First-principles data

Calculations on YNiSi3 (space group Cmmm) with r2SCAN yield a main component V_zz of the EFG tensor at Y of 1.91 ×10²¹ V/m², an EFG asymmetry (Y) of 0.61, a main component V_zz of the EFG tensor at Ni of -2.57 ×10²¹ V/m², an EFG asymmetry (Ni) of 0.15, a size of the Ni NMR quadrupolar coupling C_Q of 10.1 MHz and a highest zero-field quadrupole resonance frequency of the Ni nuclei of 5.05 MHz.
With r2SCAN, we obtain for La2Au6Ga (space group P-3m1) a main component V_zz of the EFG tensor at La of -3.72 ×10²¹ V/m², an EFG asymmetry (La) of 0.00, a size of the La NMR quadrupolar coupling C_Q of 18.5 MHz, a highest zero-field quadrupole resonance frequency of the La nuclei of 3.97 MHz, a main component V_zz of the EFG tensor at Ga of 1.29 ×10²¹ V/m² and an EFG asymmetry (Ga) of 0.00.
Calculations on NbIrB3 (space group Cmcm) with r2SCAN yield a main component V_zz of the EFG tensor at Nb of 4.24 ×10²¹ V/m², an EFG asymmetry (Nb) of 0.01, a size of the Nb NMR quadrupolar coupling C_Q of 32.8 MHz and a highest zero-field quadrupole resonance frequency of the Nb nuclei of 5.47 MHz.
Calculations on CsRbZn2As2 (space group P-3m1) with r2SCAN+rVV10 yield a main component V_zz of the EFG tensor at As of -6.26 ×10²¹ V/m², an EFG asymmetry (As) of 0.00, a size of the As NMR quadrupolar coupling C_Q of 47.1 MHz and a highest zero-field quadrupole resonance frequency of the As nuclei of 23.5 MHz.
Calculations on CrMnGaC (space group R3m) with r2SCAN yield a main component V_zz of the EFG tensor at Cr of 1.53 ×10²¹ V/m², an EFG asymmetry (Cr) of 0.00, a size of the Cr NMR quadrupolar coupling C_Q of 5.56 MHz, a highest zero-field quadrupole resonance frequency of the Cr nuclei of 2.78 MHz, a main component V_zz of the EFG tensor at Mn of 0.84 ×10²¹ V/m² and an EFG asymmetry (Mn) of 0.00.
With r2SCAN, we obtain for Ca3Au4Ga4 (space group Immm) a main component V_zz of the EFG tensor at Ga of 3.78 ×10²¹ V/m², an EFG asymmetry (Ga) of 0.64, a size of the Ga NMR quadrupolar coupling C_Q of 15.6 MHz and a highest zero-field quadrupole resonance frequency of the Ga nuclei of 8.32 MHz.
Calculations on ScHfZr2N (space group P4/mmm) with r2SCAN yield a main component V_zz of the EFG tensor at N of -1.25 ×10²¹ V/m², an EFG asymmetry (N) of 0.00, a size of the N NMR quadrupolar coupling C_Q of 0.618 MHz and a highest zero-field quadrupole resonance frequency of the N nuclei of 0.463 MHz.
With r2SCAN+rVV10, we obtain for C6H8Br2Cl4N4Pd (space group C2/c) a main component V_zz of the EFG tensor at Br of 85.0 ×10²¹ V/m², an EFG asymmetry (Br) of 0.05, a size of the Br NMR quadrupolar coupling C_Q of 634 MHz and a highest zero-field quadrupole resonance frequency of the Br nuclei of 317 MHz.
Calculations on Ba2NdMoO6 (space group C2/m) with r2SCAN+U yield a main component V_zz of the EFG tensor at Ba of -2.70 ×10²¹ V/m², an EFG asymmetry (Ba) of 0.75, a size of the Ba NMR quadrupolar coupling C_Q of 15.4 MHz, a highest zero-field quadrupole resonance frequency of the Ba nuclei of 8.41 MHz, a main component V_zz of the EFG tensor at Mo of 6.57 ×10²¹ V/m² and an EFG asymmetry (Mo) of 0.13.
With r2SCAN, we obtain for Y4Au3Ga (space group Pmm2) a main component V_zz of the EFG tensor at Ga of 5.49 ×10²¹ V/m², an EFG asymmetry (Ga) of 0.20, a size of the Ga NMR quadrupolar coupling C_Q of 22.7 MHz and a highest zero-field quadrupole resonance frequency of the Ga nuclei of 11.4 MHz.
With r2SCAN+rVV10, we obtain for BaAg2SnTe3S (space group P1) a main component V_zz of the EFG tensor at Ba of 2.52 ×10²¹ V/m², an EFG asymmetry (Ba) of 0.39, a size of the Ba NMR quadrupolar coupling C_Q of 14.4 MHz, a highest zero-field quadrupole resonance frequency of the Ba nuclei of 7.38 MHz, a main component V_zz of the EFG tensor at Sn of 2.60 ×10²¹ V/m² and an EFG asymmetry (Sn) of 0.11.
Calculations on SrRh2(P2O7)2 (space group P-1) with r2SCAN yield a main component V_zz of the EFG tensor at Sr of -10.9 ×10²¹ V/m², an EFG asymmetry (Sr) of 0.91, a size of the Sr NMR quadrupolar coupling C_Q of 80.2 MHz and a highest zero-field quadrupole resonance frequency of the Sr nuclei of 12.4 MHz.